We ran PBEsol on EuO [R3m] (remark: not the ground state) and found that its volume of the unit cell (hexagonal axes) is 117.2 Å³, its number of atoms in the cell is 6 and its volume per atom is 19.53 Å³.

We ran r2SCAN+rVV10 on orthorhombic K2NaGaAs2 (potassium sodium gallium arsenide) [Ibam] and found that its unit cell volume (Z = 4) is 642.7 Å³.

When Ba2NiGe [Cm] is calculated with HSE06, the unit-cell volume is 294.9 Å³ and the number of formula units Z is 2.

We ran AM05 on rhombohedral Ta2MoN3 (tantalum molybdenum nitride) [R32] and found that its unit-cell volume (hexagonal axes, Z = 3) is 186.6 Å³ and its volume per atom is 10.37 Å³.